Simulation summary

Crystal & Functional & Remark & Computed band gap of the dielectric [eV] \\
\hline
amorphous LaYO3/4H-SiC interface & dielectric-dependent PBE0 & a learned potential made the glass & 5.39 \\
amorphous Zr0.9Hf0.1O2/Si interface & dielectric-dependent PBE0 & a learned potential made the glass; this method failed its lab check & 5.576 \\
amorphous Hf0.9Sm0.1O1.95/4H-SiC interface & dielectric-dependent PBE0 & a learned potential made the glass; 4f levels left out & 6.238 \\
amorphous SmYO3/4H-SiC interface & dielectric-dependent PBE0 & a learned potential made the glass; 4f levels left out & 5.429 \\